Computed values

vdW-DF predicts that CoNiGa2 [P4/mmm, tetragonal] (ordered, space group P4/mmm, 33% unlike pairs) (remark: doubtful: it includes the strain energy of another functional's geometry) has a total energy with respect to the P4/mmm configuration with 11% unlike-atom pairs of 7.805 meV per atom.